First-principles data

r2SCAN+rVV10 gives AgNbO(SeO3)2 (No. 63) a C44 of 58.3 GPa, a C55 of 44.5 GPa and a C66 of 34.5 GPa.
r2SCAN+rVV10 gives PtAsS4 (No. 12) a C44 of 51.0 GPa, a C55 of 14.0 GPa, a C66 of 7.3 GPa, a C15 of -2.6 GPa, a C25 of -2.7 GPa and a C35 of -14.1 GPa.
r2SCAN gives Li3Ga(BO3)2 (No. 2) a C45 of 6.3 GPa, a C46 of -1.0 GPa and a C56 of -15.2 GPa.
r2SCAN predicts that Tb5S7 (No. 12) has a C11 of 133 GPa, a C12 of 56.3 GPa, a C13 of 61.1 GPa, a C22 of 160 GPa, a C23 of 46.4 GPa and a C33 of 134 GPa.
r2SCAN+rVV10 predicts that Sr2CeThAs4 (No. 10) has a C44 of 47.5 GPa, a C55 of 47.4 GPa, a C66 of 42.4 GPa, a C15 of -15.7 GPa, a C25 of 15.6 GPa and a C35 of 0.1 GPa.
r2SCAN predicts that BaAu6Al (No. 166) has a C11 of 138 GPa, a C12 of 77.2 GPa, a C13 of 61.8 GPa, a C33 of 115 GPa, a C44 of 7.4 GPa and a C14 of -0.9 GPa.
r2SCAN gives Sr8PdPt2 (No. 12) a C44 of 10.9 GPa, a C55 of 15.5 GPa, a C66 of 16.1 GPa, a C15 of -4.7 GPa, a C25 of 2.1 GPa and a C35 of 0.7 GPa.
r2SCAN gives Fe2Ni (No. 12) a C46 of 1.8 GPa.
r2SCAN gives NaCaVO4 (No. 63) a C44 of 38.1 GPa, a C55 of 44.3 GPa and a C66 of 19.4 GPa.
r2SCAN predicts that Y4Ru2Ag (No. 166) has a C11 of 118 GPa, a C12 of 65.8 GPa, a C13 of 70.6 GPa, a C33 of 114 GPa, a C44 of 41.4 GPa and a C14 of 14.1 GPa.
r2SCAN predicts that Mg2NbNi9 (No. 123) has a C11 of 249 GPa, a C12 of 134 GPa, a C13 of 137 GPa, a C33 of 234 GPa, a C44 of 124 GPa and a C66 of 126 GPa.
r2SCAN predicts that Ba8RhPd3 (No. 21) has a C11 of 25.1 GPa, a C12 of 8.9 GPa, a C13 of 10.7 GPa, a C22 of 21.3 GPa, a C23 of 9.3 GPa and a C33 of 31.7 GPa.
r2SCAN+rVV10 predicts that CH3KN2O (Pbca) has a C11 of 34.2 GPa, a C12 of 17.7 GPa, a C13 of 23.5 GPa, a C22 of 33.3 GPa, a C23 of 18.9 GPa and a C33 of 43.0 GPa.
r2SCAN+U gives Ba2CoO4 (No. 14) a C46 of -4.0 GPa.
r2SCAN gives Ag2Cr2O7 (No. 12) a C11 of 92.5 GPa, a C12 of 34.6 GPa, a C13 of 44.2 GPa, a C22 of 70.2 GPa, a C23 of 55.5 GPa and a C33 of 70.6 GPa.
r2SCAN predicts that CaInAlS4 (No. 63) has a C11 of 95.6 GPa, a C12 of 23.1 GPa, a C13 of 23.9 GPa, a C22 of 119 GPa, a C23 of 44.3 GPa and a C33 of 119 GPa.